Computed values

r²SCAN gives ilmenite-type magnesium metagermanate a volume of the conventional unit cell (hexagonal axes) of 290.9 Å³ and a number of atoms in the cell of 30.

GGA-PBE predicts that beta-BiPd has a volume of the conventional unit cell (Z = 16) of 701.0 Å³ and a volume per atom of 21.91 Å³.

TM gives Cu₃Ag in P6̄m2, #187 (remark: doubtful: the cell isn't fully relaxed) a volume of the conventional unit cell (Z = 1) of 51.48 Å³.

r²SCAN predicts that MgBe2N2 in P-3m1 has a volume of the conventional unit cell of 37.85 Å³ and a number of formula units Z of 1.